Simulation summary

crystal  symmetry  theory  result
Eu3STe2  #164  SevenNet-l3i5 (machine-learned potential)  unit cell volume 193.1 Å³; number of atoms in the cell 6
CoV2ScH6  #38  PET-OMat-S (machine-learned potential)  unit cell volume 151.7 Å³; number of atoms in the cell 20
TiTaC  #156  BLYP+SOC  unit cell volume 41.98 Å³; number of formula units Z 1; volume per atom 13.99 Å³
Zn2SSe  #121  GGA-PBEsol  unit cell volume 664.7 Å³; number of formula units Z 8
MoHfN2  #187  PET-MAD-S 1.6 (machine-learned potential)  unit cell volume 50.32 Å³; number of atoms in the cell 4
face-centered cubic Co  -  optB86b-vdW  unit cell volume 42.24 Å³; number of atoms in the cell 4
Zn3P2O8  #146  r²SCAN  unit cell volume (hexagonal axes) 1514 Å³; number of atoms in the cell 117; volume per atom 12.94 Å³
rock-salt CsBr  -  GGA-PBEsol  unit cell volume 373.4 Å³; number of atoms in the cell 8; volume per atom 46.67 Å³
In5PdY  #123  r²SCAN  unit cell volume 163.3 Å³; number of atoms in the cell 7
Mo4P3Te2  P63/mmc  r2SCAN+D4  unit cell volume 318.8 Å³; number of atoms in the cell 18
Bi2Cr3  #166  r²SCAN  unit cell volume (hexagonal axes, Z = 6) 554.5 Å³; volume per atom 18.48 Å³
NaLi2As  #225  r2SCAN+D3(BJ)  unit cell volume (Z = 4) 253.7 Å³
Ga2Cu2La  #139  r²SCAN  unit cell volume (Z = 2) 184.2 Å³
OsSe2  Pa-3  r2SCAN+D4  unit cell volume 215.8 Å³; number of atoms in the cell 12; volume per atom 17.98 Å³
HfCs2F6  #225  r²SCAN  unit cell volume 785.2 Å³; number of atoms in the cell 36; volume per atom 21.81 Å³
CrTi3N4  #123  PET-OMat-S (machine-learned potential)  unit cell volume (Z = 1) 75.34 Å³